{"compound": "MoC₂", "space_group": "P6/mmm", "system": "lattice parameters set to MoB₂ values", "method": "PBEsol+DMFT", "Sommerfeld constant [mJ/(mol K²)]": 5.670}
{"compound": "TiAl₅", "space_group": "P6₃22", "method": "PBEsol+DMFT", "Sommerfeld constant [mJ/(mol K²)]": 15.768}
{"compound": "NbSn₂S₆", "space_group": "R3̄", "system": "two-dimensional structure, layer count 1", "method": "PBEsol+DMFT", "Sommerfeld constant [mJ/(mol K²)]": 6.057}
{"compound": "LiZrCoPb", "space_group": "P4222", "method": "PBEsol+DMFT", "Sommerfeld constant [mJ/(mol K²)]": 14.252}
{"compound": "ZrCo₅Al₂", "space_group": "R3̄m", "method": "PBEsol+DMFT", "Sommerfeld constant [mJ/(mol K²)]": 45.280}
{"compound": "Ru₂Ir₂Co₅Pt", "space_group": "C2/m", "method": "PBEsol+DMFT", "Sommerfeld constant [mJ/(mol K²)]": 71.33}
{"compound": "Er₄Co₄BC₃", "space_group": "Fmmm", "method": "PBEsol+DMFT", "Sommerfeld constant [mJ/(mol K²)]": 68.69}
{"compound": "Ba₂CoAuN", "space_group": "P4/mmm", "system": "(001)-plane biaxial strain: -1%", "method": "PBEsol+DMFT", "Sommerfeld constant [mJ/(mol K²)]": 25.155}